Simulation summary

Formula & Symmetry & Method & Result \\
\hline
C30H18N6O4S12 & No. 2 & r²SCAN+rVV10 & hole effective mass mh* at 16° to the [110] axis 3.2 mₑ; hole effective mass mh* at 19° to the [1−10] axis 12 mₑ; hole effective mass mh* at 16° from the (001) normal 20 mₑ \\
BaNi2Sc8O15 & Cmc21 & r²SCAN+U & mh* (∥ c) 20 mₑ \\
Rb3Sr2NpO6 & C2/m & DFT-r2SCAN & hole effective mass mh* at 13° to the [101] axis 17 mₑ; hole effective mass mh* at 9° to the [10−1] axis 19 mₑ \\
Ag2PdCl2F2 & No. 64 & DFT-r2SCAN & mh* (∥ c) 0.63 mₑ; mh* (∥ b) 0.99 mₑ; m*h,a 2.5 mₑ \\
KNH2SO3 & No. 57 & DFT-r2SCAN & mh* (∥ b) 3.1 mₑ; m*h,a 5.2 mₑ; mh* (∥ c) 18 mₑ \\
NaAlSiS4 & No. 63 & DFT-r2SCAN & mh* (∥ c) 0.46 mₑ \\
Rb2NaReO4 & No. 82 & DFT-r2SCAN & mh* (ab plane) 17 mₑ; mh* (∥ c) 2.8 mₑ \\
Cs2Cu2ZrTe4 & C222 & r²SCAN+rVV10 & mh* (∥ b) 0.60 mₑ; mh* (∥ c) 1.7 mₑ; m*h,a 1.8 mₑ \\
Mn3Cr2O8 & No. 12 & r²SCAN+U & hole effective mass mh* at 11° to the [101] axis 2.5 mₑ; mh* (∥ b) 2.8 mₑ; hole effective mass mh* at 22° to the [10−1] axis 6.2 mₑ \\
C4H12N2O8SeU & No. 12 & r²SCAN+rVV10 & mh* (∥ b) 5.9 mₑ; mh* (∥ c) 8.8 mₑ \\
K2Mg3SiAs4 & No. 21 & r²SCAN+rVV10 & mh* (∥ b) 0.42 mₑ; m*h,a 0.89 mₑ; mh* (∥ c) 1.6 mₑ \\
Na3Bi2NpSe6 & C2/m & r²SCAN+rVV10 & hole effective mass mh* at 9° from the (001) normal 14 mₑ; mh* (∥ b) 18 mₑ \\